formula; symmetry; theory; result
La₈PtZn₂; C2/m; r²SCAN; "avg. Bader vol. (La) 30.1 Å^3; avg. Bader vol. (Pt) 35.9 Å^3; avg. Bader vol. (Zn) 31.1 Å^3"
InTaS₂; P-6m2; r²SCAN; formation energy -1.01 eV atom⁻¹